Calculated properties

Task: estimate the DFT (r2SCAN) result for SmAl3(BO3)4 (R32).
Answer: electronic permittivity by r2SCAN 3.11

Q: What does DFT (r2SCAN) give for BiB15Se16 (Cm)?
A: The electronic permittivity by r2SCAN is 7.93.

Measurements on SiO2 (amorphous) find an electronic permittivity of 2.25.
Q: What does DFT (r2SCAN) give for SiO2 (P61)?
A: The electronic permittivity by r2SCAN is 2.02.

Task: estimate the DFT (r2SCAN) result for γ-Ca2O4Si.
Answer: electronic permittivity by r2SCAN 2.82

Task: estimate the DFT (r2SCAN) result for monoclinic Al2Cu2SeTe3 (#5).
Answer: electronic permittivity by r2SCAN 8.25

Q: What does DFT (r2SCAN) give for rhombohedral LiP2S6Sb (#146)?
A: The electronic permittivity by r2SCAN is 6.18.

Q: What does DFT (r2SCAN) give for Na4Ge2Se5 (P-1)?
A: The electronic permittivity by r2SCAN is 5.16.

Q: What does DFT (r2SCAN) give for orthorhombic C2GeSi (#26)?
A: The electronic permittivity by r2SCAN is 7.11.

Q: What does DFT (r2SCAN) give for BaLaGaO4 (P212121)?
A: The electronic permittivity by r2SCAN is 4.05.

Q: What does DFT (r2SCAN) give for C6Te2F12 (P21/c)?
A: The electronic permittivity by r2SCAN is 2.55.

Task: estimate the DFT (r2SCAN) result for triclinic As2Cl5 (#2).
Answer: electronic permittivity by r2SCAN 3.16

Q: What does DFT (r2SCAN) give for monoclinic InSbSe (#6)?
A: The electronic permittivity by r2SCAN is 7.80.